With PET-OMat-S+D3(BJ) (machine-learned potential), we obtain for a freestanding sheet of 1T-SnSe2 (space group P-3m1, no. 164) (5L) a cleavage energy E_cl of 0.4 J/m2.

Calculations on Hg(IO3)2 (space group P-3) with r²SCAN+rVV10 yield a highest Γ-point phonon frequency without LO–TO splitting of 739 1/cm, a frequency of the most intense Raman mode in the 700–1400 cm⁻¹ range of 718 1/cm, a Raman scattering efficiency of the strongest peak in the 700–1400 cm⁻¹ range of 2607.8 10⁻⁹ per cm and steradian, a total Raman scattering efficiency in the 700–1400 cm⁻¹ range (excluding LO modes) of 2607.8 10⁻⁹ per cm and steradian and an integrated intensity of the strongest Raman peak between 700 and 1400 cm⁻¹ relative to the whole spectrum of 36 %.

With r²SCAN+rVV10, we obtain for MgSiF6 (space group R-3, no. 148) a crystal density of 2.88 g/cm³ and a cohesive energy per atom of 5.04 eV per atom.

Calculations on PBr3 (space group R-3, no. 148) with the Bethe-Salpeter equation (on r²SCAN's bands) yield a S_1 exciton binding energy (BSE) of 1.422 eV and a singlet–triplet exchange splitting of the lowest exciton of 601.0 meV.

With r²SCAN, we obtain for BiHg2F5 (bismuth mercury fluoride) (space group P21/m, no. 11) a theoretical band gap of 2.7 eV.

With r²SCAN, we obtain for LiFeTeBr (space group P4/nmm) a heat of formation of -0.9 eV per atom.

Calculations on Sr7Fe2O10 (strontium iron oxide) (space group R-3m, no. 166) with r²SCAN+U yield a crystal density of 4.89 g/cm³ and an energy above the lowest-energy combination of other phases of 89 meV atom⁻¹.

Calculations on Ba3HfS5 (barium hafnium sulfide) (space group P4/mmm, no. 123) with an independent-particle absorption spectrum (r²SCAN+rVV10, shifted to HSE06's gap) yield a birefringence Δn at 589 nm of 0.087, a refractive index n (λ = 589 nm) of 2.57 and a theoretical absorption onset relative to the band gap of 0.37 eV.

With PBEsol+D3(BJ), we obtain for TlInN2 (thallium indium nitride) (space group P3m1, no. 156) (remark: doubtful: it includes the strain energy of another functional's geometry) a heat of formation of 0.3 eV per atom.

With r²SCAN, we obtain for Mo2Re (space group I4/mmm) a crystal density of 13.63 g/cm³, a cohesive energy per atom of 6.22 eV per atom and a density of states at the Fermi energy of 0.816 per eV per atom.

Calculations on β-Y2Si2O7 (under biaxial strain of +1.6% in the (100) plane) with GGA-PBE yield a CBM effective mass of 0.52 m_e.

Calculations on NaAlH4 (sodium aluminum hydride) (space group Cmcm, no. 63) with HSE yield a theoretical minimum direct band gap of 4.64 eV.

With r²SCAN, we obtain for AgGaI4 (silver gallium iodide) (space group I-4, no. 82) a high-frequency dielectric constant of 4.32.

With r²SCAN+U, we obtain for NbVO4 (niobium vanadium oxide) (space group I41md, no. 109) a theoretical minimum direct band gap of 1.16 eV.

With GGA-PBEsol, we obtain for AlB3N4 (space group P-4m2, no. 115) (under biaxial strain of -2.25% in the (100) plane) a G_Hill of 257.9 GPa, a Young's modulus (Voigt–Reuss–Hill average) of 627.4 GPa, an E_strain of 19.21 meV atom⁻¹, a half-trace of the in-plane stress tensor (compression negative) of -20.37 GPa and a Poisson's ratio (Voigt–Reuss–Hill average) of 0.216.

With r²SCAN, of the electrons alone, we obtain for TlBr3 (space group R-3m) a birefringence magnitude of 1.402 and a real part of the refractive index of 2.555.

Calculations on TiNbC2 (titanium niobium carbide) (space group P4/mmm, no. 123) ((1,1) superlattice) with PET-OMat-S (machine-learned potential) yield a V/N of 11 Å³/atom.

Calculations on a sheet of Sb2Se3 (space group Pnma) (1 layer) with PBE+D3 yield a cleavage energy E_cl of 0.4 J/m2.

With r²SCAN, we obtain for Li3Ga (space group Pmma) a crystal density of 2.24 g/cm³, an energy above the lowest-energy combination of other phases of 31 meV atom⁻¹, a cohesive energy per atom of 2.10 eV per atom and a density of states at the Fermi energy of 0.32 per eV per atom.

Calculations on the (0001) surface plane of Lu2S3 (lutetium sulfide) (space group R-3c, no. 167) (12.0 Å slab) with r²SCAN+D4 yield a VBM depth below vacuum of 7.5 eV.

Calculations on ordered Mg0.5Zn0.5Se0.5S0.5 (space group P3m1, no. 156) with r²SCAN+rVV10 yield a heat of formation of -1.2 eV per atom.

Calculations on HfTi2C3 (hafnium titanium carbide) (space group I4/mmm, no. 139) with GGA-PBEsol (remark: without LO-TO splitting) yield a highest-frequency Γ mode without LO–TO splitting of 676 1/cm.

Calculations on LaB2O4Cl (space group P-1) with r²SCAN yield a magnetic moment of 0.0 μB per atom.

Calculations on intermetallic RhPtTi2 (space group P4/mmm, no. 123) with GGA-PBE (remark: doubtful: it includes the strain energy of another functional's geometry) yield a heat of formation of -0.8 eV per atom.

With r²SCAN, we obtain for Co9NiH2 (cobalt nickel hydride) (space group R-3m, no. 166) (remark: the magnetic order is undecided) a largest site-resolved magnetic moment of 1.98 μB, a spontaneous magnetization of 1.69 T, a magnitude of the spin polarization at the Fermi level of 54 % and an energetic preference for ferromagnetism over the lowest-lying alternative ordering of 4 meV per magnetic atom.

With r²SCAN+U, we obtain for BaCaTi2O5 (barium calcium titanium oxide) (space group P4/mmm, no. 123) a V/N of 13 Å³/atom.

Calculations on Rb2MnGeCl6 (space group Amm2, no. 38) with r²SCAN+rVV10 yield a crystal density of 3.17 g/cm³ and a cohesive energy per atom of 3.45 eV per atom.

Calculations on ordered Sc0.5Al0.5N (space group P-4m2, no. 115) (under biaxial strain of -2.4% in the (001) plane) with GGA-PBEsol yield a G_Hill of 48.14 GPa, a Young's modulus (Voigt–Reuss–Hill average) of 132.7 GPa, an elastic constant C11 of 325.5 GPa, an elastic constant C12 of 60.93 GPa and an elastic constant C13 of 147.6 GPa.

Calculations on TiSiSe3 (space group R-3, no. 148) with HSE06+D3 yield a theoretical band gap of 1.6 eV.

Calculations on rock-salt AgCl (space group Fm-3m, no. 225) (temperature: 300, carriers: holes, doping: 19) with r²SCAN yield a deformation potential constant for holes of 3.7 eV and a high-frequency dielectric constant ε_∞ used in the AMSET calculation of 4.6.

With DD-r²SCANH with spin-orbit coupling, we obtain for K2TlAs5S9 (space group P1, no. 1) a theoretical band gap of 2.8 eV.

Calculations on a freestanding sheet of CrPCl (2L, θ = 180°, P atop Cr) with vdW-DF-C09 yield a maximum local spin moment of 2.448 μB.